{"compound": "Sc3Se", "space_group": "Pnma, #62", "method": "r²SCAN", "TN [K]": 153, "mean-field ordering temperature [K]": 189, "θCW [K]": 51, "magnon energy bandwidth [meV]": 332, "highest magnon speed [km s⁻¹]": 66}
{"compound": "CrP4O12", "space_group": "C2/c, #15", "method": "r²SCAN+U", "Curie transition temperature [K]": 30, "mean-field ordering temperature [K]": 53, "θCW [K]": 53, "magnon energy bandwidth [meV]": 22, "spin-wave stiffness constant D [meV Å²]": 51, "exchange constant A [pJ/m]": 0.19}
{"compound": "C3H12CuN2O9S", "space_group": "P-1, #2", "method": "r²SCAN+rVV10", "hole eff. mass (c direction) [mₑ]": 9.0}
{"compound": "Bi2CeCu3", "space_group": "P-3m1, #164", "method": "HSE", "average volume per atom [Å³ per atom]": 21.6}
{"compound": "AgAuTe4", "space_group": "P2/c", "method": "r²SCAN0", "calculated smallest valence-to-conduction band separation at the same k-point [eV]": 1.69}
{"compound": "AlGaRh2Fe2Zr2", "space_group": "P-4m2, #115", "method": "r²SCAN", "unscreened Drude ħω_p [eV]": 2.92, "minimum unscreened ħω_p over polarizations [eV]": 2.76, "lowest plasmon energy ħω_pl [eV]": 15.68, "αs (opaque sample) [%]": 49, "light transmittance τv of a 10 nm layer [%]": 27, "spectral width of the hyperbolic regime [eV]": 0.00}
{"compound": "IrWNbTi", "space_group": "F-43m, #216", "method": "r²SCAN", "wavelength of the reflectance dip [nm]": 490, "reflectance at the dip minimum [%]": 60}
{"compound": "CaCuFeGe2", "space_group": "I-4m2", "method": "GGA-PBEsol", "remark": "not the ground state", "magnetic moment per atom [μB per atom]": 0.41}
{"compound": "CrMnLaCaO6", "space_group": "Pc, #7", "method": "r²SCAN+U", "La NQCC (absolute value) [MHz]": 46.6, "highest La NQR frequency [MHz]": 9.58, "principal EFG component Vzz at the Mn site [×10²¹ V/m²]": -0.159, "electric field gradient asymmetry η at the manganese nucleus": 0.83, "Mn NQCC (absolute value) [MHz]": 1.27, "highest Mn NQR frequency [MHz]": 0.346}
{"compound": "TiNbN", "space_group": "P4/nmm, #129", "method": "HSE", "ΔHf [eV atom⁻¹]": -0.93}
{"compound": "In2Zr", "space_group": "I4_1/amd, #141", "method": "r²SCAN", "average interband ε₂ between 800 and 2500 nm": 34}
{"compound": "IrRh5Zr4", "space_group": "C2/m, #12", "method": "r²SCAN", "average interband ε₂ between 800 and 2500 nm": 42}